Calculated properties

Crystal, Symmetry, Method, Minimum zinc–sulfur bond distance d_min [angstrom], Minimum manganese–sulfur bond distance d_min [angstrom]
Zn2MnS3, Cc, DFT-r2SCAN, 2.34, 2.39